1. AuGe2Te4 (P-42m): r2SCAN+rVV10 E$_{hull}$ 116 meV per atom, cohesive energy per atom 3.09 eV per atom, DOS at the Fermi level 0.45 per eV per atom, bare Sommerfeld coefficient 7.49 mJ/(mol K²), density ρ 6.51 g/cm³, ΔH$_f$ (incl. SOC) 0.049 eV per atom